First-principles data

ZnIr(CN)<sub>2</sub> (Cmcm, no. 63); r²SCAN; unit cell volume (24 atoms): 381.8 Å³; volume per atom: 15.91 Å³
KYGeS4 (P21); r²SCAN; unit cell volume (14 atoms): 358.3 Å³
cubic Laves phase LaIr<sub>2</sub>; HSEsol; unit cell volume: 440.9 Å³; number of atoms in the cell: 24
zinc-blende ZnO; LDA; unit cell volume (8 atoms): 92.01 Å³; volume per atom: 11.50 Å³